DFT results

AgCuAl2Te4 in I-4; r2SCAN and r2SCAN+rVV10; highest polar longitudinal frequency 331 cm-1
CoSeO₃·H₂O in P2₁/c; r2SCAN+U+rVV10 and HSE06; highest polar longitudinal frequency 3612 cm-1
InF₂ in C2/c; r²SCAN; highest polar longitudinal frequency 518 cm-1
Ba3LaInS6 in R-3c; r2SCAN and r2SCAN+rVV10; highest polar longitudinal frequency 299 cm-1